crystal, space group, system, theory, remark, result, observed
K₄Cd₄As₂BiSb, "I4mm, tetragonal", -, r2SCAN+SOC, -, volume per atom 30.3 Å^3/atom, -
YZnGa, "P6₃mc, hexagonal", under 12 GPa, HSE12, -, calculated band gap 0.00 eV, -
Mg₂MnNpO₈, "Cmmm, orthorhombic", -, DFT-r2SCAN, -, magnitude of ms(Mn) with SOC 2.09 μ_B; total spin magnetic moment with spin-orbit coupling 1.99 μB per formula unit, -
KBi2CuS4, Cmc21, "Cu vacancy, in the growth that favours it most", r2SCAN with HSE06 band edges, further charges may be stable, formation energy with the Fermi level at midgap 0.34 eV, -
MgNbIrZn, F-43m, -, DFT-r2SCAN, -, electron band mass 0.39 m_e, -
Ti2Ta2CoAl7, Imm2, -, PET-OMat-S (machine-learned potential), -, min. optical phonon freq. at Γ (imag. as negative) 86.43 cm-1, -
BeZrTe, "P3̄m1, trigonal", -, r2SCAN+rVV10, -, formation enthalpy -0.53 eV per atom, -
Y3AgGa3, C2/m, -, DFT-r2SCAN, -, modulus of elasticity in shear 46.4 GPa; tensile modulus 116 GPa; transverse contraction ratio 0.25; ρ_calc 6.11 g/cm^3; bulk modulus 76.2 GPa; universal anisotropy index A^U 0.14, -
LaCuAlSi₂, "I4̄m2, tetragonal", -, DFT-r2SCAN, -, silicon electric field gradient (Vzz) 3.59 ×10²¹ V/m²; EFG asymmetry parameter η at the Si site 0.07, -
sphene (calcium titanium silicate), "C2/c, monoclinic", -, PBE0, -, formation enthalpy -3.20 eV per atom, CaTiSiO5 (P21/c): formation enthalpy = -613.6 kcal/mol (298 K)
Ca₂Ge₀.₃₇₅Si₀.₆₂₅O₄, "Pnma, orthorhombic", statistically disordered mixed crystal, DFT-HSE06, -, calculated band gap 5.69 eV, -
C₁₀H₈N₂O₂S₂Sn, "P1̄, triclinic", -, DFT-HSE06, -, calculated band gap 3.33 eV, -